| Formula | Symmetry | Functional | ρ_calc [g cm⁻³] | Formation energy ΔEcp relative to the most competing phases [meV per atom] | E_coh per atom [eV atom⁻¹] | DOS(EF) [per eV per atom] |
|---|---|---|---|---|---|---|
| Cr2NiPt intermetallic | I4/mmm | GGA-PBE | 11.51 | 5 | 4.81 | 0.84 |